Formula & Space group & Functional & Remark & Result \\
\hline
ScVNi2Sn2 & Pmn21 & r²SCAN & - & E$_{hull}$ 0.0 meV per atom; cohesive energy of the solid 4.54 eV per atom; ρ$_{calc}$ 7.11 g/cm³; formation energy with SOC -0.456 eV per atom \\
Zn2SnSiAs4 & I-42m & r²SCAN & - & E$_{hull}$ 15 meV per atom; cohesive energy of the solid 3.05 eV per atom; ρ$_{calc}$ 5.16 g/cm³; formation energy with SOC -0.255 eV per atom \\
EuBiW$_2$O$_9$ & Pnma & r²SCAN & - & E$_{hull}$ 0.0 meV per atom; cohesive energy of the solid 5.91 eV per atom; ρ$_{calc}$ 7.91 g/cm³; formation energy with SOC -2.334 eV per atom \\
Sr2Pb2DyCu3O8 & P4/mmm & r²SCAN+U & 4f levels left out & E$_{hull}$ 13 meV per atom; ρ$_{calc}$ 7.77 g/cm³; total magnetic moment without the 4f contribution 0.00 μB per formula unit; formation energy with SOC -1.971 eV per atom \\